Computed values

When Na2UTe2O10 (C2/m) is calculated with r²SCAN, the volume of the conventional unit cell (Z = 2) is 418.5 Å³. When tetragonal copper zinc tin sulphide (I-4, No. 82) is calculated with PET-OMat-S (machine-learned potential), the volume of the conventional unit cell is 325.5 Å³ and the number of formula units Z is 2.